Simulation summary

Compound	Symmetry	Method	Remark	Result
CsCeTe4	P4/nbm	r2SCAN+rVV10	-	unit cell volume (12 atoms) 462.1 Å³
Pt2Si	I4/mmm, No. 139	DFT (r2SCAN)	-	unit cell volume (Z = 2) 92.69 Å³
NbVO5	Cm	DFT-PBEsol	-	unit cell volume 181.6 Å³; number of formula units Z 2; volume per atom 12.97 Å³
Co4C2AsCl	P-6m2, No. 187	PET-OMat-S (machine-learned potential)	-	unit cell volume (8 atoms) 88.77 Å³
LaLiNaCsI6	R3, No. 146	WC	-	unit cell volume (hexagonal axes, Z = 3) 1249 Å³
Cd2OTe	I-42d	DFT (r2SCAN)	-	unit cell volume (Z = 4) 383.7 Å³; volume per atom 23.98 Å³
TiCuGe	Pnma, No. 62	DFT-PBEsol	-	unit cell volume 169.3 Å³; number of formula units Z 4
CO2BCl3	P6_3/mmc, No. 194	r2SCAN+rVV10	-	unit cell volume 312.9 Å³; number of atoms in the cell 14
Mn9Li4O20	P-1, No. 2	r2SCAN+U	-	unit cell volume 341.2 Å³; number of atoms in the cell 33
YFe2S4	P-1	DFT (r2SCAN)	-	unit cell volume 152.5 Å³; number of atoms in the cell 7
Ga5PAs2Sb2	Imm2	DFT-PBE	-	unit cell volume (20 atoms) 509.4 Å³; volume per atom 25.47 Å³
TaCoGe	Pnma	DFT (r2SCAN)	-	unit cell volume (Z = 4) 165.2 Å³; volume per atom 13.77 Å³
Pb6SeSTe4	C2/m, No. 12	PET-MAD-S 1.6 (machine-learned potential)	-	unit cell volume 785.0 Å³; number of formula units Z 2
ThAsS	P4/nmm, No. 129	r2SCAN+rVV10	-	unit cell volume 133.9 Å³; number of atoms in the cell 6; volume per atom 22.32 Å³
InFeB2O6	R-3	PET-OMat-S (machine-learned potential)	not the ground state	unit cell volume (hexagonal axes) 301.9 Å³; number of atoms in the cell 30
Hg3Cd2S3Se2	Imm2, No. 44	DFT-PBEsol	-	unit cell volume 531.6 Å³; number of formula units Z 2
In3S4	C2/m, No. 12	rev-vdW-DF2	-	unit cell volume 315.0 Å³; number of formula units Z 2
GaInO3 II	-	MS2	-	unit cell volume 115.5 Å³; number of atoms in the cell 10
YCsO2	P6_3/mmc, No. 194	r2SCAN+rVV10	-	unit cell volume (8 atoms) 145.7 Å³
W3MoSe4Te3S	Pm	PBE+D3(BJ)	-	unit cell volume 252.8 Å³; number of formula units Z 1
ZnMgO2	P3m1, No. 156	DFT (r2SCAN)	-	unit cell volume 47.29 Å³; number of formula units Z 1; volume per atom 11.82 Å³
Nb2SeS2	P1, No. 1	r2SCAN+rVV10	-	unit cell volume 191.4 Å³; number of formula units Z 2
CaNiSi2	Cmcm	PET-OMat-S (machine-learned potential)	-	unit cell volume (Z = 4) 270.8 Å³; volume per atom 16.93 Å³
AlGaNAs	Pmn2_1, No. 31	DFT-PBEsol	-	unit cell volume (Z = 2) 128.4 Å³
TaInSe4	P2/c, No. 13	HISS+SOC	-	unit cell volume (Z = 2) 294.9 Å³; volume per atom 24.57 Å³
Cu2La2PbO6	I4/mmm, No. 139	SevenNet-0 (machine-learned potential)	-	unit cell volume (Z = 2) 304.2 Å³; volume per atom 13.83 Å³
SnWTe4	P3m1, No. 156	rVV10	-	unit cell volume 182.2 Å³; number of atoms in the cell 6
Tm2CeO4	R-3m, No. 166	r2SCAN+U	-	unit cell volume (hexagonal axes) 290.0 Å³; number of formula units Z 3
Si3C	P-3m1	MEAM (force field)	-	unit cell volume (8 atoms) 121.3 Å³
CdZnAg2Pd4	P4/mmm, No. 123	PET-MAD-S 1.6 (machine-learned potential)	-	unit cell volume 126.8 Å³; number of atoms in the cell 8
Sr3SeTe2	C2/m	DFT (r2SCAN)	-	unit cell volume 423.8 Å³; number of formula units Z 2
Al3W8C	P422, No. 89	DFT (r2SCAN)	-	unit cell volume 172.5 Å³; number of formula units Z 1